## AgCu2TaSe4 in P-42m, negative charge carriers (e⁻)
HSE06 + spin-orbit coupling results
Seebeck coefficient α for a doping density of 1e+18/cm³ at room temperature: -520 uV/K
Seebeck coefficient α for a doping density of 1e+19/cm³ at room temperature: -324 uV/K
Seebeck coefficient α for a doping density of 1e+20/cm³ at room temperature: -153 uV/K
Seebeck coefficient α for a doping density of 1e+21/cm³ at room temperature: -74 uV/K

## K2Al2O3F2 in C2/m, negative charge carriers (e⁻)
r2SCAN + spin-orbit coupling results
Seebeck coefficient α for a doping density of 1e+18/cm³ at room temperature: -405 uV/K
Seebeck coefficient α for a doping density of 1e+19/cm³ at room temperature: -214 uV/K
Seebeck coefficient α for a doping density of 1e+20/cm³ at room temperature: -68 uV/K

## Rb2ZnH4 in Pnma, holes
r2SCAN + spin-orbit coupling results
Seebeck coefficient α for a doping density of 1e+18/cm³ at room temperature: 676 uV/K
Seebeck coefficient α for a doping density of 1e+19/cm³ at room temperature: 477 uV/K
Seebeck coefficient α for a doping density of 1e+20/cm³ at room temperature: 281 uV/K
Seebeck coefficient α for a doping density of 1e+21/cm³ at room temperature: 99 uV/K

## SrZn(CO3)2 in R-3, holes
r2SCAN + spin-orbit coupling results
Seebeck coefficient α for a doping density of 1e+18/cm³ at room temperature: 744 uV/K
Seebeck coefficient α for a doping density of 1e+19/cm³ at room temperature: 546 uV/K
Seebeck coefficient α for a doping density of 1e+20/cm³ at room temperature: 349 uV/K
Seebeck coefficient α for a doping density of 1e+21/cm³ at room temperature: 163 uV/K

## FeOCl-type titanium nitride bromide, holes
r2SCAN + spin-orbit coupling results
remark: The undoped crystal's own electrons and holes change the coefficient by 10 μV/K or more up to 10¹⁸ per cm³ at 900 K, and the second set's often at heavier doping and lower temperature too. Those values hang on the gap, and on giving electrons and holes the same relaxation time. r2SCAN usually makes a gap too narrow. HSE06 gives these bands a gap of 1.61 eV
Seebeck coefficient α for a doping density of 1e+18/cm³ at room temperature: 473 uV/K
Seebeck coefficient α for a doping density of 1e+19/cm³ at room temperature: 275 uV/K
Seebeck coefficient α for a doping density of 1e+20/cm³ at room temperature: 88 uV/K
Seebeck coefficient α for a doping density of 1e+21/cm³ at room temperature: 25 uV/K

## antiperovskite Sr3SnO, negative charge carriers (e⁻)
HSE06 + spin-orbit coupling results
Seebeck coefficient α for a doping density of 1e+18/cm³ at room temperature: -75 uV/K
Seebeck coefficient α for a doping density of 1e+19/cm³ at room temperature: -98 uV/K
Seebeck coefficient α for a doping density of 1e+20/cm³ at room temperature: -46 uV/K

## magnesite (magnesium carbonate), holes
HSE06 + spin-orbit coupling results
Seebeck coefficient α for a doping density of 1e+18/cm³ at room temperature: 824 uV/K
Seebeck coefficient α for a doping density of 1e+19/cm³ at room temperature: 626 uV/K
Seebeck coefficient α for a doping density of 1e+20/cm³ at room temperature: 428 uV/K
Seebeck coefficient α for a doping density of 1e+21/cm³ at room temperature: 232 uV/K

## Ga2Se5 in I4/m, negative charge carriers (e⁻)
HSE06 + spin-orbit coupling results
Seebeck coefficient α for a doping density of 1e+18/cm³ at room temperature: -480 uV/K
Seebeck coefficient α for a doping density of 1e+19/cm³ at room temperature: -290 uV/K
Seebeck coefficient α for a doping density of 1e+20/cm³ at room temperature: -148 uV/K
Seebeck coefficient α for a doping density of 1e+21/cm³ at room temperature: -53 uV/K

## tantalum pentoxide in Pmmn, holes
r2SCAN + spin-orbit coupling results
Seebeck coefficient α for a doping density of 1e+18/cm³ at room temperature: 667 uV/K
Seebeck coefficient α for a doping density of 1e+19/cm³ at room temperature: 469 uV/K
Seebeck coefficient α for a doping density of 1e+20/cm³ at room temperature: 271 uV/K
Seebeck coefficient α for a doping density of 1e+21/cm³ at room temperature: 101 uV/K

## Ta3B2 in P4/mbm, negative charge carriers (e⁻)
r2SCAN + spin-orbit coupling results
remark: The undoped crystal's own electrons and holes change the coefficient by 10 μV/K or more up to 10²¹ per cm³ at 300 K, up to 10²¹ at 600 K and up to 10²¹ at 900 K, and the second set's often at heavier doping and lower temperature too. Those values, of which some even have their sign reversed, hang on the overlap, and on giving electrons and holes the same relaxation time. r2SCAN can close a real gap
Seebeck coefficient α for a doping density of 1e+18/cm³ at room temperature: 5 uV/K
Seebeck coefficient α for a doping density of 1e+19/cm³ at room temperature: 5 uV/K
Seebeck coefficient α for a doping density of 1e+20/cm³ at room temperature: 5 uV/K
Seebeck coefficient α for a doping density of 1e+21/cm³ at room temperature: 6 uV/K

## Mg2TiGeN4 in Pmn21, holes
r2SCAN + spin-orbit coupling results
Seebeck coefficient α for a doping density of 1e+18/cm³ at room temperature: 624 uV/K
Seebeck coefficient α for a doping density of 1e+19/cm³ at room temperature: 427 uV/K
Seebeck coefficient α for a doping density of 1e+20/cm³ at room temperature: 237 uV/K
Seebeck coefficient α for a doping density of 1e+21/cm³ at room temperature: 100 uV/K

## Ca2MgO3 in Immm, negative charge carriers (e⁻)
HSE06 + spin-orbit coupling results
Seebeck coefficient α for a doping density of 1e+18/cm³ at room temperature: -456 uV/K
Seebeck coefficient α for a doping density of 1e+19/cm³ at room temperature: -267 uV/K
Seebeck coefficient α for a doping density of 1e+20/cm³ at room temperature: -118 uV/K
Seebeck coefficient α for a doping density of 1e+21/cm³ at room temperature: -45 uV/K

## Sr2Ca2P2O in I4/mmm, negative charge carriers (e⁻)
HSE06 + spin-orbit coupling results
Seebeck coefficient α for a doping density of 1e+18/cm³ at room temperature: -361 uV/K
Seebeck coefficient α for a doping density of 1e+19/cm³ at room temperature: -175 uV/K
Seebeck coefficient α for a doping density of 1e+20/cm³ at room temperature: -51 uV/K

## TiGeTe6 in C2/m, negative charge carriers (e⁻)
r2SCAN + spin-orbit coupling results
remark: The undoped crystal's own electrons and holes change the coefficient by 10 μV/K or more up to 10¹⁹ per cm³ at 600 K and up to 10²⁰ at 900 K, and the second set's often at heavier doping and lower temperature too. Those values hang on the gap, and on giving electrons and holes the same relaxation time. r2SCAN usually makes a gap too narrow. HSE06 gives these bands a gap of 0.48 eV
Seebeck coefficient α for a doping density of 1e+18/cm³ at room temperature: -464 uV/K
Seebeck coefficient α for a doping density of 1e+19/cm³ at room temperature: -276 uV/K
Seebeck coefficient α for a doping density of 1e+20/cm³ at room temperature: -134 uV/K
Seebeck coefficient α for a doping density of 1e+21/cm³ at room temperature: -25 uV/K

## fergusonite holmium niobate, negative charge carriers (e⁻)
DFT-HSE06 results
Seebeck coefficient α for a doping density of 1e+18/cm³ at room temperature: -663 uV/K
Seebeck coefficient α for a doping density of 1e+19/cm³ at room temperature: -465 uV/K
Seebeck coefficient α for a doping density of 1e+20/cm³ at room temperature: -271 uV/K
Seebeck coefficient α for a doping density of 1e+21/cm³ at room temperature: -110 uV/K

## elpasolite Cs2KBiF6, negative charge carriers (e⁻)
HSE06 + spin-orbit coupling results
remark: The electrons are so heavy that they may hop rather than move in bands, which the calculation assumes
Seebeck coefficient α for a doping density of 1e+18/cm³ at room temperature: -733 uV/K
Seebeck coefficient α for a doping density of 1e+19/cm³ at room temperature: -535 uV/K
Seebeck coefficient α for a doping density of 1e+20/cm³ at room temperature: -336 uV/K
Seebeck coefficient α for a doping density of 1e+21/cm³ at room temperature: -143 uV/K

## Ba3Y4O9 in R32, holes
r2SCAN + spin-orbit coupling results
Seebeck coefficient α for a doping density of 1e+18/cm³ at room temperature: 706 uV/K
Seebeck coefficient α for a doping density of 1e+19/cm³ at room temperature: 508 uV/K
Seebeck coefficient α for a doping density of 1e+20/cm³ at room temperature: 318 uV/K
Seebeck coefficient α for a doping density of 1e+21/cm³ at room temperature: 154 uV/K

## cubic Ba2BiSbO6, holes
r2SCAN + spin-orbit coupling results
Seebeck coefficient α for a doping density of 1e+18/cm³ at room temperature: 619 uV/K
Seebeck coefficient α for a doping density of 1e+19/cm³ at room temperature: 421 uV/K
Seebeck coefficient α for a doping density of 1e+20/cm³ at room temperature: 230 uV/K
Seebeck coefficient α for a doping density of 1e+21/cm³ at room temperature: 66 uV/K

## tricalcium uranate in R-3, negative charge carriers (e⁻)
HSE06 + spin-orbit coupling results
remark: The electrons are so heavy that they may hop rather than move in bands, which the calculation assumes
Seebeck coefficient α for a doping density of 1e+18/cm³ at room temperature: -794 uV/K
Seebeck coefficient α for a doping density of 1e+19/cm³ at room temperature: -595 uV/K
Seebeck coefficient α for a doping density of 1e+20/cm³ at room temperature: -396 uV/K
Seebeck coefficient α for a doping density of 1e+21/cm³ at room temperature: -193 uV/K

## PbBi6O4(PO4)4 in P-1, negative charge carriers (e⁻)
r2SCAN + spin-orbit coupling results
Seebeck coefficient α for a doping density of 1e+18/cm³ at room temperature: -602 uV/K
Seebeck coefficient α for a doping density of 1e+19/cm³ at room temperature: -405 uV/K
Seebeck coefficient α for a doping density of 1e+20/cm³ at room temperature: -214 uV/K
Seebeck coefficient α for a doping density of 1e+21/cm³ at room temperature: -60 uV/K

## orthorhombic PdSe2 in Pbca, electrons
r2SCAN + spin-orbit coupling results
remark: The undoped crystal's own electrons and holes change the coefficient by 10 μV/K or more up to 10²⁰ per cm³ at 300 K, up to 10²⁰ at 600 K and up to 10²⁰ at 900 K, and the second set's often at heavier doping and lower temperature too. Those values hang on the overlap, and on giving electrons and holes the same relaxation time. r2SCAN can close a real gap. HSE06 gives these bands a gap of 0.57 eV
Seebeck coefficient α for a doping density of 1e+18/cm³ at room temperature: -45 uV/K
Seebeck coefficient α for a doping density of 1e+19/cm³ at room temperature: -66 uV/K
Seebeck coefficient α for a doping density of 1e+20/cm³ at room temperature: -111 uV/K
Seebeck coefficient α for a doping density of 1e+21/cm³ at room temperature: -35 uV/K

## BaCa2S3 in P-3m1, holes
r2SCAN + spin-orbit coupling results
Seebeck coefficient α for a doping density of 1e+18/cm³ at room temperature: 486 uV/K
Seebeck coefficient α for a doping density of 1e+19/cm³ at room temperature: 296 uV/K
Seebeck coefficient α for a doping density of 1e+20/cm³ at room temperature: 149 uV/K

## BiInS2 in C2/c, negative charge carriers (e⁻)
r2SCAN + spin-orbit coupling results
remark: The undoped crystal's own electrons and holes change the coefficient by 10 μV/K or more up to 10²¹ per cm³ at 300 K, up to 10²¹ at 600 K and up to 10²¹ at 900 K, and the second set's often at heavier doping and lower temperature too. Those values hang on the overlap, and on giving electrons and holes the same relaxation time. r2SCAN can close a real gap. HSE06 gives these bands no gap
Seebeck coefficient α for a doping density of 1e+21/cm³ at room temperature: -1 uV/K

## HfSeS in P3m1, holes
HSE06 + spin-orbit coupling results
Seebeck coefficient α for a doping density of 1e+18/cm³ at room temperature: 412 uV/K
Seebeck coefficient α for a doping density of 1e+19/cm³ at room temperature: 223 uV/K
Seebeck coefficient α for a doping density of 1e+20/cm³ at room temperature: 95 uV/K
Seebeck coefficient α for a doping density of 1e+21/cm³ at room temperature: 34 uV/K